tetragonal FePt4Au [P4/mmm, No. 123] | DFT-r2SCAN | lightness in the CIE L*a*b* color space: 86 | CIELAB a*: 1 | b*: 3 | chroma (C*_ab): 3
orthorhombic Ca2PdP3 [Fmmm, No. 69] | DFT-r2SCAN | lightness in the CIE L*a*b* color space: 68 | CIELAB a*: 0.00 | b*: -5 | chroma (C*_ab): 5
monoclinic La3Pd4In2 [C2/m, No. 12] | DFT-r2SCAN | lightness in the CIE L*a*b* color space: 75 | CIELAB a*: 5 | b*: 9 | chroma (C*_ab): 10
rhombohedral YbPuRu2 [R-3m, No. 166] | DFT-r2SCAN | lightness in the CIE L*a*b* color space: 77 | CIELAB a*: 0.00 | b*: -1 | chroma (C*_ab): 1
Lu5Si3 [P63/mcm] | DFT-r2SCAN | lightness in the CIE L*a*b* color space: 76 | CIELAB a*: 3 | b*: 0.00 | chroma (C*_ab): 3
tetragonal PdInGa5 [P4/mmm, No. 123] | DFT-r2SCAN | lightness in the CIE L*a*b* color space: 94 | CIELAB a*: 0.00 | b*: 0.00 | chroma (C*_ab): 0.00
monoclinic Sr2Mg2Pt [C2/c, No. 15] | DFT-r2SCAN | lightness in the CIE L*a*b* color space: 81 | CIELAB a*: 1 | b*: 8 | chroma (C*_ab): 8
tetragonal LaNi3Ga4 [P4/mmm, No. 123] | DFT-r2SCAN | lightness in the CIE L*a*b* color space: 80 | CIELAB a*: 0.00 | b*: 7 | chroma (C*_ab): 7
orthorhombic CaY3S4 [Pmmm, No. 47] | DFT-r2SCAN | lightness in the CIE L*a*b* color space: 84 | CIELAB a*: -4 | b*: 54 | chroma (C*_ab): 54
monoclinic CaBi [C2/m, No. 12] | r²SCAN+rVV10 | lightness in the CIE L*a*b* color space: 73 | CIELAB a*: -1 | b*: -2 | chroma (C*_ab): 2
monoclinic HfZr3N [Cm, No. 8] | DFT-r2SCAN | lightness in the CIE L*a*b* color space: 79 | CIELAB a*: 0.00 | b*: 0.00 | chroma (C*_ab): 0.00
In5Al [I4/mcm] | DFT-r2SCAN | lightness in the CIE L*a*b* color space: 95 | CIELAB a*: 0.00 | b*: -1 | chroma (C*_ab): 1
hexagonal TiNi7 [P-6m2, No. 187] | DFT-r2SCAN | lightness in the CIE L*a*b* color space: 82 | CIELAB a*: 0.00 | b*: 0.00 | chroma (C*_ab): 0.00
tetragonal BaAg2In6 [P4/mmm, No. 123] | DFT-r2SCAN | lightness in the CIE L*a*b* color space: 89 | CIELAB a*: 0.00 | b*: -1 | chroma (C*_ab): 1
rhombohedral Sr2Pd3Ge [R-3m, No. 166] | DFT-r2SCAN | lightness in the CIE L*a*b* color space: 79 | CIELAB a*: 3 | b*: 6 | chroma (C*_ab): 7
tetragonal NiPtAl2 [P4/mmm, No. 123] | DFT-r2SCAN | lightness in the CIE L*a*b* color space: 76 | CIELAB a*: -4 | b*: 6 | chroma (C*_ab): 7
orthorhombic LaAgIn2 [Cmcm, No. 63] | DFT-r2SCAN | lightness in the CIE L*a*b* color space: 74 | CIELAB a*: 6 | b*: -2 | chroma (C*_ab): 7
tetragonal Ca2Pt4ZnGa3 [P-4m2, No. 115] | DFT-r2SCAN | lightness in the CIE L*a*b* color space: 84 | CIELAB a*: -1 | b*: 6 | chroma (C*_ab): 6
tetragonal Sr2Ge2Bi [P4/mbm, No. 127] | r²SCAN+rVV10 | lightness in the CIE L*a*b* color space: 79 | CIELAB a*: -4 | b*: 2 | chroma (C*_ab): 5
tetragonal Y2Pd3AuGe4 [P-4m2, No. 115] | DFT-r2SCAN | lightness in the CIE L*a*b* color space: 75 | CIELAB a*: 7 | b*: 6 | chroma (C*_ab): 9
orthorhombic RhPd3Sn2 [Pmc21, No. 26] | DFT-r2SCAN | lightness in the CIE L*a*b* color space: 79 | CIELAB a*: 3 | b*: 5 | chroma (C*_ab): 6
orthorhombic MgRh6Zn5 [Immm, No. 71] | DFT-r2SCAN | lightness in the CIE L*a*b* color space: 74 | CIELAB a*: 0.00 | b*: -5 | chroma (C*_ab): 5
monoclinic ScPd4Sn [C2/m, No. 12] | DFT-r2SCAN | lightness in the CIE L*a*b* color space: 73 | CIELAB a*: 4 | b*: -1 | chroma (C*_ab): 4
tetragonal KCu6P2 [P4/mmm, No. 123] | DFT-r2SCAN | lightness in the CIE L*a*b* color space: 69 | CIELAB a*: -2 | b*: -1 | chroma (C*_ab): 3
trigonal Ag7Al2 [P-3m1, No. 164] | DFT-r2SCAN | lightness in the CIE L*a*b* color space: 90 | CIELAB a*: 11 | b*: 32 | chroma (C*_ab): 33
orthorhombic CaPt5P2 [Immm, No. 71] | DFT-r2SCAN | lightness in the CIE L*a*b* color space: 74 | CIELAB a*: 1 | b*: 3 | chroma (C*_ab): 3
PdPtGe2 [Pmn21] | DFT-r2SCAN | lightness in the CIE L*a*b* color space: 79 | CIELAB a*: -1 | b*: 2 | chroma (C*_ab): 2
tetragonal FeAgZn2 [P4/mmm, No. 123] | DFT-r2SCAN | lightness in the CIE L*a*b* color space: 84 | CIELAB a*: -6 | b*: 9 | chroma (C*_ab): 10
hexagonal Mg4RhPdGe2 [P-6m2, No. 187] | DFT-r2SCAN | lightness in the CIE L*a*b* color space: 78 | CIELAB a*: -1 | b*: 6 | chroma (C*_ab): 6
Pt5AuZn6 [Cmmm] | DFT-r2SCAN | lightness in the CIE L*a*b* color space: 79 | CIELAB a*: 1 | b*: 7 | chroma (C*_ab): 7
tetragonal Mg2Pt5Cu [I4/mmm, No. 139] | DFT-r2SCAN | lightness in the CIE L*a*b* color space: 82 | CIELAB a*: -1 | b*: -1 | chroma (C*_ab): 1
ScAgAuGa [F-43m] | DFT-r2SCAN | lightness in the CIE L*a*b* color space: 82 | CIELAB a*: 3 | b*: 14 | chroma (C*_ab): 14